r2SCANh run on CsBa2Ta3O10 (P4/mmm) finished: magnetic moment per formula unit = 0.00 μB
r2SCAN run on MnGa₂S₄ (#82) (remark: other calculations of this phase find no net moment) finished: magnetic moment per formula unit = 5.00 μB
r2SCAN run on InOsO₄ (#14) finished: net moment = 0.00 μB/formula unit
r2SCAN run on BaMoSe₃ (#194) (remark: another spin order may be lower) finished: magnetic moment per formula unit = 1.50 μB
LDA+U run on NiGe₂F₆ (#12) (remark: another spin order may be lower) finished: total spin moment per formula unit = 2.00 μB
r2SCAN run on Sc₃Pd₂ (#123) finished: magnetic moment = 0.00 μB/formula unit
r2SCAN run on Cu₂VGaO₄ (#187) (remark: another spin order may be lower) finished: total spin moment = 2.0 μB per formula unit
r2SCAN run on BaPbSiO3(SeO3) (Cm) finished: total spin moment = 0.00 μB/formula unit
PBEsol run on CoPtF₆ (#148) finished: net moment per formula unit = 3.00 μB
PBE run on Fe₂PtPd (#123) finished: net magnetic moment per formula unit = 6.43 μB
LDA run on Y₃Co₂Ga (#123) finished: magnetic moment per formula unit = 0.40 μB
r2SCAN+U run on V₁₂O₂₉ (#6) (remark: the magnetic order is undecided) finished: magnetic moment per formula unit = 2.00 μB
r2SCAN run on Gd₂YH₃O₃ (#44) finished: magnetic moment = 0.00 μB per formula unit
PBEsol+SOC run on NiAg₂CuO₄ (#10) finished: net moment = 1.66 μB per formula unit
r2SCAN+U run on ZnMnTi₂O₆ (#146) finished: net magnetic moment per formula unit = 0.00 μB
r2SCAN+U run on CuCrF6 (R-3) finished: total spin moment = 1.00 μB/formula unit
PBEsol run on Lu₂OsAu (#225) finished: total spin moment per formula unit = 0.00 μB
r2SCAN run on CaCSbF (#71) finished: net magnetic moment = 0.00 μB/formula unit
r2SCAN run on Ba₂PuAmO₆ (#225) finished: net moment per formula unit = 0.00 μB
PBE run on NaAlH₄ (#5) finished: total magnetic moment = 0.00 μB/formula unit
r2SCAN run on CoRhGe (#62) finished: net moment = 1.49 μB/formula unit
r2SCAN run on Fe₂AlB₂ MAB phase finished: total magnetic moment = 2.94 μB per formula unit
r2SCAN+rVV10 run on Ba5P4 (Cmce) finished: magnetic moment = 0.00 μB per formula unit
r2SCAN run on NiCu2Be2Ga (I4/mmm) finished: magnetic moment = 0.00 μB per formula unit
r2SCAN+U run on Mn₂WMoO₆ (#1) finished: total magnetic moment = 0.00 μB/formula unit
r2SCAN run on Mg(N₃)₂ (#10) finished: net magnetic moment = 0.00 μB/formula unit
r2SCAN+U run on Li2MnF4 (I4/mmm) finished: net magnetic moment = 0.00 μB per formula unit
r2SCAN run on Sc₃Ge (#62) finished: net moment per formula unit = 0.00 μB
r2SCAN run on Sc₂TaC₂ (#15) finished: total magnetic moment = 0.00 μB per formula unit
r2SCAN+U run on Mn₂FeF₇ (#12) finished: magnetic moment = 5.0 μB per formula unit
r2SCAN run on Cd₃InAsSe₂S (#25) finished: total magnetic moment = 0.00 μB/formula unit
PBEsol run on Fe₃Ni₅Pt₈ (#38) (remark: another spin order may be lower) finished: magnetic moment = 14.81 μB/formula unit